[r2SCAN+rVV10] orthorhombic Tl2Cu2SnSe4 in Ccce, No. 68, spin polarization neglected: density = 7.22 g/cm³, cohesive energy = 3.38 eV/atom
[GGA-PBE] Pd5Au2Tl in P4/mmm: formation energy = -0.14 eV per atom
[GGA-PBEsol] rhombohedral HfTiCN in R3m, No. 160, at the lattice parameters of HfZrCN: mean distance to the nearest neighbour = 2.244 Å, mean distance from the Ti site to its 6 nearest neighbours = 2.289 Å
[r2SCAN+U] Co2F7 in Cmcm: volume = 12.7 Å³ per atom
[r²SCAN] TiFeBe2Ge in I4/mmm, no spin: density = 5.57 g/cm³, cohesive energy = 4.30 eV/atom, states at Fermi level = 1.14 per eV per atom
[r2SCAN+rVV10] CrB-type YbSi in Cmcm, (131) surface: work function = 3.21 eV
[r²SCAN] orthorhombic La2CuSi2(010) surface in Cmcm, No. 63: surface energy = 0.55 J/m²
[rSCAN] Heusler Ni2MnSn, -0.8% biaxial strain parallel to (111): magnetic moment = 1.08 μB per atom; vs experiment: unstrained Ni2MnSn (L21, Fm-3m): saturation moment per atom 1.05 μB (spontaneous magnetisation at 4.2 or 5 K)
[r²SCAN] Fe in Im-3m, -0.8% biaxial strain in the (001) plane: magnetic moment = 2.36 μB per atom; vs experiment: unstrained Fe (Im-3m): saturation moment per atom 2.22 μB (bulk)
[r2SCAN+rVV10, harmonic] trigonal InBi4F in P-3m1, No. 164: lowest optical phonon at Γ (negative if imaginary) by r2SCAN = 13 cm⁻¹, highest phonon at Γ without the LO shift by r2SCAN = 281 cm⁻¹, lowest phonon among the waves that double the cell (negative if imaginary) by r2SCAN = -76 cm⁻¹, frequency of the most imaginary phonon by r2SCAN with dispersion forces (negative, or 0 if there is none) = -76 cm⁻¹, top of the phonon spectrum by r2SCAN = 288 cm⁻¹
[GGA-PBEsol] rhombohedral In3Te4 in R-3m, No. 166: phonon-limited resistivity at 300 K = 50.3 μΩ cm
[GGA-PBEsol] orthorhombic KTaB2O6 in Pmc2_1, No. 26: electronic permittivity = 3.33, lowest optical vibration at Γ = -15 cm⁻¹, highest vibration at Γ, with the longitudinal shift = 1505 cm⁻¹, largest principal Born charge of Ta = 9.57 e, largest principal refractive index = 1.86
[GGA-PBEsol] B20 NiSi(001) surface in P2_13, No. 198, thickness t = 6.8 Å (remark: doubtful: it includes the strain energy of another functional's geometry): surface energy = 1.37 J/m²
[GGA-PBE] BaSrHfTiO6 in F-43m: mean electronic relative permittivity = 5.343
[GGA-PBEsol] tetragonal PtTe in P4_2/mmc, No. 131 (remark: doubtful): lattice constant c = 6.756 Å, density = 10.26 g/cm³
[optB88-vdW] tetragonal Sc2InN3 in I4/mmm, No. 139: theoretical smallest direct gap = 0.618 eV
[GW (G0W0@PBE)] trigonal GaAlN2 in P3m1, No. 156: theoretical smallest direct gap = 3.917 eV
[a learned potential, which relaxed it where DFT didn't] CaY5P4 in R-3m: volume, as a learned potential alone relaxes it = 26.16 Å³ per atom, formation energy, as a learned potential alone relaxes it = -1.434 eV per atom, energy above rivals, as a learned potential alone relaxes it = 44 meV per atom
[r²SCAN] tetragonal RbPd2Tl2 in I4/mmm, No. 139: volume = 26.4 Å³ per atom
[r2SCAN+D4] TiOCl2 in Immm: volume = 19.3 Å³ per atom
[r²SCAN] cubic CaCu3V4O12 in Im-3, No. 204: spin polarisation of the current, negative for the minority spin = 100 %
[PBE linear response] hexagonal Ba2FeReO6 in P6_3mc, No. 186, transition: Curie: Curie-Weiss temperature by linear response = 755 K, magnon bandwidth by linear response = 178 meV, spin-wave stiffness by linear response = 685 meV Å²
[HSE06@PBE] orthorhombic GeSiO4 in Fmmm, No. 69, at p = 4 GPa: theoretical band gap = 6.35 eV
[GGA-PBE] Sc7Ti3Ge2Si8 in Pm: volume = 17.4 Å³ per atom
[GGA-PBEsol] rock-salt CsCl in Fm-3m, No. 225: density = 3.421 g/cm³, mean distance to the nearest neighbour = 3.444 Å, lattice constant a = 6.889 Å, mean distance from the Cs site to its 6 nearest neighbours = 3.444 Å; vs experiment: density 3.23 g/cm³ (halite type, high-temperature phase), a = 7.1 Å (rock-salt, high-temperature phase, above 445 C)
[GGA-PBE] SrFe2As2 in I4/mmm: magnetic moment = 0.00 μB per atom
[r²SCAN] rhombohedral Ag2RuNbO6 in R3, No. 146: largest atomic moment = 1.43 μB, magnetisation = 0.00 T, lead of parallel spins over the best other order = -34.7 meV per magnetic atom
[r2SCAN+rVV10] CuFeO(OH)2F in P21: theoretical band gap = 1.16 eV
[r2SCAN+U] FeOBr in Pca21: magnetic moment = 0.00 μB per atom
[r²SCAN] orthorhombic Re2FeCoB2 in Pmc2_1, No. 26: magnetic moment = 0.00 μB per atom
[rSCAN] spinel Co3S4, P atom occupying a S lattice site (P_S), with 12.5% phosphorus: density of states within about 0.4 eV of the Fermi level = 0.653 states/eV per atom
[r²SCAN] rhombohedral GeF3 in R-3, No. 148: electronic permittivity by r2SCAN = 2.62